Simulation summary

DFT (LDA) gives HgSe (space group P3₂21, #154) a minimum optical phonon frequency ω_min at the Γ point (imaginary modes negative) of 28.65 1/cm. r2SCAN+rVV10 gives AuCrSnTe₅ (space group Cm, #8) a mean atomic volume of 30.7 Å3/atom.